- Na2ScPuSe4 [P2/m]: r2SCAN+rVV10 total spin moment 5.00 μB per formula unit
- triuranium octoxide [Cmmm]: PBEsol+SOC (remark: doubtful; other calculations of this phase find no net moment) total spin moment 1.11 μB per formula unit
- Hf2ZrMn [P4/mmm]: r²SCAN total spin moment 0.00 μB per formula unit
- La2RhSn4 [Amm2]: r2SCAN+rVV10 total spin moment 0.00 μB per formula unit
- Cs3Mn2O4 [Fddd]: PBE+U (remark: another spin order may be lower) total spin moment 9.0 μB per formula unit
- ScMgGa2 [Amm2]: r²SCAN total spin moment 0.00 μB per formula unit
- CoPt [Pnma]: r2SCAN+rVV10 total spin moment 2.44 μB per formula unit
- Sb7Te [R3m]: vdW-DF-cx total spin moment 0.00 μB per formula unit
- rock-salt CaS [Fm-3m]: r²SCAN total spin moment 0.00 μB per formula unit
- RbInSn2Se6 [P63/mcm]: r2SCAN+rVV10 total spin moment 0.00 μB per formula unit
- MnPCl8 [I-4]: GGA-PBE total spin moment 4.0 μB per formula unit
- post-perovskite NaIrO3: r2SCAN+rVV10 (remark: the magnetic order is undecided) total spin moment 0.14 μB per formula unit
- CoNi2Cu [R-3m]: PBEsol+SOC total spin moment 2.71 μB per formula unit
- LiMnAl2 [P4/mmm]: r²SCAN total spin moment 0.00 μB per formula unit
- EuMo6S8 [R-3]: r²SCAN (remark: the magnetic order is undecided) total spin moment 6.07 μB per formula unit
- Li8SiAs [R-3m]: GGA-PBE total spin moment 0.00 μB per formula unit
- Sc3MnRh4 [R-3m]: r²SCAN total spin moment 4.54 μB per formula unit
- FeMn2CSn [P4/mmm]: r²SCAN (remark: another spin order may be lower) total spin moment 7.34 μB per formula unit
- MnPtNi4 [Cmmm]: HSE12s total spin moment 8.65 μB per formula unit
- LaAu2In3 [C2/m]: r²SCAN total spin moment 0.00 μB per formula unit
- MnPt2Ni9 [P4/mmm]: GGA-PBE (remark: another spin order may be lower) total spin moment 9.93 μB per formula unit
- HfZr27Te26 [Amm2]: r²SCAN total spin moment 0.00 μB per formula unit
- SrB2O4 [Aea2]: r2SCAN+rVV10 total spin moment 0.00 μB per formula unit
- SrSi2 [P6/mmm]: r²SCAN total spin moment 0.00 μB per formula unit
- BiSnTe [P3m1]: r2SCAN+rVV10 total spin moment 0.00 μB per formula unit
- CuPd3O4 [Pnnm]: r2SCAN+rVV10 total spin moment 0.00 μB per formula unit
- Lu3InO [Pm-3m]: GGA-PBE total spin moment 0.00 μB per formula unit
- MoV2S4Se2 [P-3m1]: rVV10 (remark: another spin order may be lower) total spin moment 1.41 μB per formula unit
- η-Ti4Ni2O: optB88-vdW total spin moment 0.71 μB per formula unit
- Sr2GaCrPO3 [P4/nmm]: r²SCAN total spin moment 0.00 μB per formula unit
- marcasite iron ditelluride: PBE+D3 total spin moment 0.00 μB per formula unit
- Mg2PdCu [Fm-3m]: r²SCAN total spin moment 0.00 μB per formula unit